At the r2SCAN level, ThMnSi2 [Cmcm] shows a cell volume V (16 atoms) of 298.4 Å³.

According to MACE-MPA-0 (machine-learned potential), SiSn [P63mc] has a volume of the unit cell of 109.5 Å³, a number of formula units Z of 2 and a volume per atom of 27.37 Å³.